Compound & Symmetry & Case & Method & Mean tensile surface stress (τ_11 + τ_22)/2 [N/m] \\
\hline
orthorhombic Tb3Ru2Ge3(100) slab & Cmcm & top layer Tb3Ru2Ge3, then Tb3Ru2Ge3 & r2SCAN meta-GGA & 2.3 \\
MnP-type tungsten monophosphide(101) slab & Pnma & top layer P, then P and W & r2SCAN meta-GGA & 2.0 \\
monoclinic AgBi3O6(100) slab & P2/m & top layer half a plane of O, then Bi & r2SCAN meta-GGA & -0.5 \\
monoclinic SrCu2Sn2(001) slab & C2/m & top layer Sn, then Cu & r2SCAN meta-GGA & -0.5 \\
Cd3BeTe4 & I-42m & (102) surface, ending in Te over Cd3BeTe2 & r2SCAN+rVV10 & 0.3 \\
monoclinic Cu10Hg3Zn2Sn5S20(001) slab & C2 & top layer half a plane of Hg, then S, Cu, S, Sn, S, Cu, S, Hg, S, Cu, S, Sn and S & r2SCAN meta-GGA & -0.1 \\
cubic Ga4Sb3As(100) slab & P-43m & top layer half a plane of Sb, then 2 Ga & r2SCAN+rVV10 & 1.3 \\
tetragonal Ti2Cu3(001) slab & P4/nmm & top layer Cu, then Ti, Cu, Cu and Ti & r2SCAN meta-GGA & 3.3 \\